First-principles data

Calculations on PdSeS (space group P2_1/c, monoclinic) (temperature: 300) with r²SCAN+rVV10 yield a vdW-corrected r2SCAN phonon thermal conductivity κph in the direction of best heat conduction at room temperature of 19.8 W/m-K, a directionally averaged lattice thermal conductivity κl at room temperature for a monoisotopic composition (Peierls–Boltzmann equation, r2SCAN) of 11.95 W/m-K, a mean relative phonon linewidth at room temperature (dispersion-corrected r2SCAN) of 0.7 %, a 4ph scattering rate Γ_4ph normalised by the total rate for heat-carrying modes at room temperature (BTE with r2SCAN force constants) of 9 % and a Λ at κ_cum/κL = 0.5 (r2SCAN phonon BTE, 300 K) of 61.8 nm.
Calculations on NbSiSe4Br4 (space group P-1, triclinic) with r²SCAN+D4 yield a mean atomic volume of 31.0 Å³ per atom.
Calculations on MnF2 (space group P42/mnm) (on the lattice of NiF2) with GGA-PBE (remark: doubtful: it relaxed to a cell whose proportions differ from the given one's by over 8%) yield a magnetic moment per atom of 0.00 μB/atom.
With HSE06, we obtain for CaPb3F8 (space group Pm-3m, cubic) a computed direct gap Eg^dir of 5.77 eV and a computed energy gap including spin-orbit interaction of 5.47 eV.
With r²SCAN+rVV10, we obtain for In2SCl3 (space group R-3m, rhombohedral) a magnetic moment per atom of 0.00 μB/atom.
Calculations on PbSnF6 (space group R-3) with HSE06 yield a computed direct gap Eg^dir of 7.07 eV.
With r²SCAN, we obtain for A15 Nb3Sb a magnetic moment per atom of 0.00 μB/atom.
Calculations on wurtzite BeS (space group P63mc) with GGA-PBEsol yield a mean atomic volume of 14.2 Å³ per atom.
Calculations on Li3TaS4 (space group P-43m, cubic) with r²SCAN+rVV10 yield a ρ of 2.54 g/cc, a formation energy ΔEcp relative to the most competing phases of 101 meV/atom and a cohesive energy of 4.48 eV/atom.
With PBE+D3(BJ), we obtain for a two-dimensional crystal of indium monosulfide (InS) (bilayer, one layer rotated by 180°, S directly above In) an interlayer binding energy Eb of the two sheets of 0.285 J m-2.
With SevenNet-0 (machine-learned potential), we obtain for WZr3Si2Ge2 (space group Pm) a min. optical phonon freq. at Γ (imag. as negative) of 67.82 cm⁻¹.
Calculations on CsZn2F5 (space group Fdd2, orthorhombic) with GGA-PBE yield a mean atomic volume of 18.5 Å³ per atom.
Calculations on 1T-vanadium ditelluride with vdW-DF-C09 (remark: doubtful: it includes the strain energy of another functional's geometry) yield an E_form of -0.28 eV/atom.
Calculations on ZnSb2 (space group Pna2_1, orthorhombic) with r²SCAN yield a high-frequency dielectric constant of 12.81.
With r²SCAN+rVV10, we obtain for VNCl (space group Pmmn, orthorhombic) a computed band gap of 0.00 eV.
Calculations on Pd2Sb (space group Fm-3m) with r²SCAN yield a width of the photon-energy range with indefinite permittivity of 0.00 eV, a chroma √(a*² + b*²) of 26, a L* of 77, an a* of 9, a yellowness (b*) of 24 and a lowest of the three principal plasma energies of 7.18 eV.